* MnPd8Pt2 (C2/m): r2SCAN elastic constant (C11) 285 GPa, elastic constant (C12) 166 GPa, elastic constant (C13) 118 GPa, elastic constant (C22) 241 GPa, elastic constant (C23) 169 GPa, elastic constant (C33) 283 GPa
* CuInF6 (R-3): r2SCAN elastic constant (C11) 70.3 GPa, elastic constant (C12) -2.0 GPa, elastic constant (C13) 35.8 GPa, elastic constant (C33) 104 GPa, elastic constant (C44) 55.5 GPa, elastic constant (C14) -24.6 GPa
* BiMnCr2O8 (Cmmm): r2SCAN+U elastic constant (C44) 123 GPa, elastic constant (C55) 93.5 GPa, elastic constant (C66) 35.3 GPa
* Ca2Ni12P7 (P-6): r2SCAN elastic constant (C11) 280 GPa, elastic constant (C12) 127 GPa, elastic constant (C13) 115 GPa, elastic constant (C33) 245 GPa, elastic constant (C44) 56.2 GPa
* NaAl(AsO4)F (C2/c): r2SCAN elastic constant (C44) 43.9 GPa, elastic constant (C55) 84.1 GPa, elastic constant (C66) 70.9 GPa, elastic constant (C15) 29.1 GPa, elastic constant (C25) 4.2 GPa, elastic constant (C35) 0.4 GPa
* monoclinic double perovskite Sr2YNbO6: r2SCAN elastic constant (C46) 6.3 GPa
* Li5ReN4 (Pmmn): r2SCAN elastic constant (C44) 60.6 GPa, elastic constant (C55) 36.6 GPa, elastic constant (C66) 52.8 GPa
* CrTeSe (P21/m): r2SCAN+rVV10 elastic constant (C11) 74.4 GPa, elastic constant (C12) 35.1 GPa, elastic constant (C13) 24.8 GPa, elastic constant (C22) 93.6 GPa, elastic constant (C23) 29.4 GPa, elastic constant (C33) 47.2 GPa
* BaZr4(AsO4)6 (R-3): r2SCAN elastic constant (C15) -2.5 GPa
* Zr5Al (Cmmm): r2SCAN elastic constant (C44) 41.6 GPa, elastic constant (C55) 67.0 GPa, elastic constant (C66) 42.1 GPa
* Ta2MnRu (P4/mmm): r2SCAN elastic constant (C11) 454 GPa, elastic constant (C12) 158 GPa, elastic constant (C13) 182 GPa, elastic constant (C33) 434 GPa, elastic constant (C44) 100 GPa, elastic constant (C66) 98.8 GPa
* La2CoN (Immm): r2SCAN+rVV10 elastic constant (C11) 223 GPa, elastic constant (C12) 28.0 GPa, elastic constant (C13) 20.0 GPa, elastic constant (C22) 103 GPa, elastic constant (C23) 31.9 GPa, elastic constant (C33) 61.2 GPa
* Pt3Ge4 (C2/m): r2SCAN elastic constant (C11) 183 GPa, elastic constant (C12) 95.0 GPa, elastic constant (C13) 91.3 GPa, elastic constant (C22) 159 GPa, elastic constant (C23) 132 GPa, elastic constant (C33) 189 GPa
* Rh3PtZn4 (R-3m): r2SCAN elastic constant (C11) 327 GPa, elastic constant (C12) 142 GPa, elastic constant (C13) 123 GPa, elastic constant (C33) 345 GPa, elastic constant (C44) 73.4 GPa, elastic constant (C14) -26.9 GPa
* Sr13Ir2 (P-1): r2SCAN elastic constant (C44) 11.3 GPa, elastic constant (C55) 8.8 GPa, elastic constant (C66) 8.4 GPa, elastic constant (C14) 0.4 GPa, elastic constant (C15) -2.3 GPa, elastic constant (C16) 3.0 GPa
* Mn2PdCuSb2 (R3m): r2SCAN elastic constant (C11) 145 GPa, elastic constant (C12) 70.5 GPa, elastic constant (C13) 63.9 GPa, elastic constant (C33) 157 GPa, elastic constant (C44) 32.4 GPa, elastic constant (C14) -10.9 GPa
* Ca3NbO6 (R-3): r2SCAN elastic constant (C11) 177 GPa, elastic constant (C12) 78.2 GPa, elastic constant (C13) 82.8 GPa, elastic constant (C33) 143 GPa, elastic constant (C44) 30.7 GPa, elastic constant (C14) 1.6 GPa
* ZnIn2SnO6 (R3): r2SCAN elastic constant (C15) -6.9 GPa
* Pd(NO3)2·2H2O (P21/c): r2SCAN+rVV10 elastic constant (C44) 16.3 GPa, elastic constant (C55) 13.3 GPa, elastic constant (C66) 14.4 GPa, elastic constant (C15) 9.0 GPa, elastic constant (C25) -3.1 GPa, elastic constant (C35) 15.6 GPa
* C10H10F4N3NbO (Cc): r2SCAN+rVV10 elastic constant (C46) -2.5 GPa
* ScMg5Pt6 (Cmmm): r2SCAN elastic constant (C11) 216 GPa, elastic constant (C12) 94.3 GPa, elastic constant (C13) 113 GPa, elastic constant (C22) 216 GPa, elastic constant (C23) 113 GPa, elastic constant (C33) 181 GPa
* BaPtS2 (Cmcm): r2SCAN+rVV10 elastic constant (C11) 87.5 GPa, elastic constant (C12) 35.0 GPa, elastic constant (C13) 23.4 GPa, elastic constant (C22) 96.8 GPa, elastic constant (C23) 27.4 GPa, elastic constant (C33) 75.2 GPa
* UVO5 (Pbcm): r2SCAN+U elastic constant (C11) 351 GPa, elastic constant (C12) 46.9 GPa, elastic constant (C13) 46.1 GPa, elastic constant (C22) 305 GPa, elastic constant (C23) 153 GPa, elastic constant (C33) 327 GPa
* MgPtF6 (C2/m): r2SCAN+rVV10 elastic constant (C46) 3.8 GPa